First-principles data

compound & space group & system & theory & remark & result \\
\hline
A15 V$_{3}$Ga & - & - & PBEsol+DMFT & - & maximum long-time d-shell magnetic moment in the paramagnetic phase 0.440 μB; maximum instantaneous local moment of a d shell 1.920 μB; ratio of the quasiparticle effective mass to the band mass 1.404 \\
VNiGa & I4mm & - & PBEsol+DMFT & - & maximum long-time d-shell magnetic moment in the paramagnetic phase 0.313 μB; maximum instantaneous local moment of a d shell 1.921 μB \\
tetragonal TiCo$_{5}$As & P4/mmm & - & PBEsol+DMFT & - & maximum long-time d-shell magnetic moment in the paramagnetic phase 0.604 μB; maximum instantaneous local moment of a d shell 1.601 μB; ratio of the quasiparticle effective mass to the band mass 1.775 \\
rhombohedral PdInSn & R3m & - & PBEsol+DMFT & - & maximum long-time d-shell magnetic moment in the paramagnetic phase 0.000 μB; maximum instantaneous local moment of a d shell 0.656 μB; ratio of the quasiparticle effective mass to the band mass 1.006 \\
monoclinic IrCo$_{4}$Ni & C2 & - & PBEsol+DMFT & - & maximum long-time d-shell magnetic moment in the paramagnetic phase 0.768 μB; maximum instantaneous local moment of a d shell 1.627 μB; ratio of the quasiparticle effective mass to the band mass 1.944 \\
SrRuIrSe6 & P312 & - & PBEsol+DMFT & - & maximum long-time d-shell magnetic moment in the paramagnetic phase 0.129 μB; maximum instantaneous local moment of a d shell 1.419 μB; ratio of the quasiparticle effective mass to the band mass 1.061 \\
tetragonal CaRh$_{2}$TlSn & I4mm & at 5 GPa & PBEsol+DMFT & - & maximum long-time d-shell magnetic moment in the paramagnetic phase 0.025 μB; maximum instantaneous local moment of a d shell 1.139 μB; ratio of the quasiparticle effective mass to the band mass 1.077 \\
MnSe & Cmcm & on the lattice of TiSe & PBEsol+DMFT & - & maximum long-time d-shell magnetic moment in the paramagnetic phase 4.190 μB; maximum instantaneous local moment of a d shell 4.261 μB \\
rhombohedral ZrV$_{3}$Se$_{8}$ & R$\bar{3}$m & - & PBEsol+DMFT & - & maximum long-time d-shell magnetic moment in the paramagnetic phase 0.822 μB; maximum instantaneous local moment of a d shell 1.961 μB; ratio of the quasiparticle effective mass to the band mass 1.755 \\
tetragonal Lu$_{3}$Ru$_{2}$In & P4/mmm & - & PBEsol+DMFT & - & maximum long-time d-shell magnetic moment in the paramagnetic phase 0.041 μB; maximum instantaneous local moment of a d shell 1.444 μB; ratio of the quasiparticle effective mass to the band mass 1.067 \\
tetragonal Lu$_{3}$Ni$_{2}$O$_{6}$ & I4/mmm & on the lattice of La3Ni2O6 & PBEsol+DMFT & - & maximum long-time d-shell magnetic moment in the paramagnetic phase 0.495 μB; maximum instantaneous local moment of a d shell 1.096 μB; ratio of the quasiparticle effective mass to the band mass 2.642 \\
orthorhombic MnFe$_{4}$B$_{2}$P & Fmmm & $\mathrm{Te_{P}}$, 1 in 4 & PBEsol+DMFT & - & maximum long-time d-shell magnetic moment in the paramagnetic phase 1.717 μB; maximum instantaneous local moment of a d shell 2.463 μB \\
hexagonal FeGe & P6/mmm & - & PBEsol+DMFT & - & maximum long-time d-shell magnetic moment in the paramagnetic phase 1.217 μB; maximum instantaneous local moment of a d shell 2.026 μB; ratio of the quasiparticle effective mass to the band mass 2.985 \\
trigonal LiRhSe$_{2}$ & P$\bar{3}$m1 & at 8 GPa & PBEsol+DMFT & - & maximum long-time d-shell magnetic moment in the paramagnetic phase 0.010 μB; maximum instantaneous local moment of a d shell 1.160 μB \\
hexagonal Ti$_{2}$InN & P6$_{3}$/mmc & - & PBEsol+DMFT & - & maximum long-time d-shell magnetic moment in the paramagnetic phase 0.125 μB; maximum instantaneous local moment of a d shell 1.562 μB; ratio of the quasiparticle effective mass to the band mass 1.211 \\
tetragonal FeO & I4/mmm & - & PBEsol+DMFT & not the ground state & maximum long-time d-shell magnetic moment in the paramagnetic phase 3.841 μB; maximum instantaneous local moment of a d shell 3.861 μB \\
Hf2Ti2Cr3N7 & R3m & at 12 GPa & PBEsol+DMFT & - & maximum long-time d-shell magnetic moment in the paramagnetic phase 1.802 μB; maximum instantaneous local moment of a d shell 2.373 μB \\
cubic TiFe$_{4}$Zn & F$\bar{4}$3m & $\mathrm{Mg_{Zn}}$, 1 in 4 & PBEsol+DMFT & - & maximum long-time d-shell magnetic moment in the paramagnetic phase 1.179 μB; maximum instantaneous local moment of a d shell 2.087 μB \\
rhombohedral TaIrCoAl & R3m & -3% biaxial strain in the (110) plane & PBEsol+DMFT & - & maximum long-time d-shell magnetic moment in the paramagnetic phase 1.536 μB; maximum instantaneous local moment of a d shell 1.849 μB \\
rhombohedral Fe$_{5}$Ni$_{3}$ & R3m & $\mathrm{Mo_{Fe}}$ (site 2 of 5), 20% Mo & PBEsol+DMFT & - & maximum long-time d-shell magnetic moment in the paramagnetic phase 2.001 μB; maximum instantaneous local moment of a d shell 2.483 μB \\
trigonal Ba$_{3}$Nb$_{2}$TiO$_{9}$ & P$\bar{3}$m1 & - & PBEsol+DMFT & - & maximum long-time d-shell magnetic moment in the paramagnetic phase 0.199 μB; maximum instantaneous local moment of a d shell 1.458 μB; ratio of the quasiparticle effective mass to the band mass 1.247 \\
CrRu2Rh6 & C2/m & - & PBEsol+DMFT & - & maximum long-time d-shell magnetic moment in the paramagnetic phase 0.400 μB; maximum instantaneous local moment of a d shell 2.148 μB; ratio of the quasiparticle effective mass to the band mass 1.241 \\
tetragonal CuO & P4$_{2}$/mmc & +4.5% biaxial strain in the (100) plane & PBEsol+DMFT & - & maximum long-time d-shell magnetic moment in the paramagnetic phase 0.876 μB; maximum instantaneous local moment of a d shell 0.960 μB \\
MoCrSb4 & Cm & -1.2% biaxial strain in the (001) plane & PBEsol+DMFT & - & maximum long-time d-shell magnetic moment in the paramagnetic phase 2.272 μB; maximum instantaneous local moment of a d shell 2.916 μB \\
trigonal TaMoCN & P$\bar{3}$m1 & neutral $\mathrm{Ta_{Mo}}$, 32-atom cell & PBEsol+DMFT & - & maximum long-time d-shell magnetic moment in the paramagnetic phase 0.096 μB; maximum instantaneous local moment of a d shell 1.728 μB \\
cubic Co$_{6}$BSnPb & F$\bar{4}$3m & - & PBEsol+DMFT & - & maximum long-time d-shell magnetic moment in the paramagnetic phase 0.507 μB; maximum instantaneous local moment of a d shell 1.495 μB; ratio of the quasiparticle effective mass to the band mass 1.933 \\
trigonal NbMoCo$_{8}$Al$_{2}$ & P3m1 & - & PBEsol+DMFT & - & maximum long-time d-shell magnetic moment in the paramagnetic phase 0.528 μB; maximum instantaneous local moment of a d shell 1.822 μB \\
Ba2CoIn & R3m & - & PBEsol+DMFT & - & maximum long-time d-shell magnetic moment in the paramagnetic phase 0.623 μB; maximum instantaneous local moment of a d shell 1.505 μB; ratio of the quasiparticle effective mass to the band mass 1.473 \\
trigonal HfTiVN$_{3}$ & P3m1 & +0.8% biaxial strain in the (0001) plane & PBEsol+DMFT & - & maximum long-time d-shell magnetic moment in the paramagnetic phase 1.647 μB; maximum instantaneous local moment of a d shell 2.280 μB \\
CrAl2 & P6/mmm & - & PBEsol+DMFT & - & maximum long-time d-shell magnetic moment in the paramagnetic phase 0.636 μB; maximum instantaneous local moment of a d shell 2.122 μB; ratio of the quasiparticle effective mass to the band mass 1.565 \\
TiGeO4 & I-4 & on the lattice of SiGeO4 & PBEsol+DMFT & - & maximum long-time d-shell magnetic moment in the paramagnetic phase 0.000 μB; maximum instantaneous local moment of a d shell 1.209 μB \\
orthorhombic AgCuF$_{3}$(100) surface & Pnma & 11.1 Å film & PBEsol+DMFT & - & maximum long-time d-shell magnetic moment in the paramagnetic phase 0.964 μB; maximum instantaneous local moment of a d shell 0.984 μB \\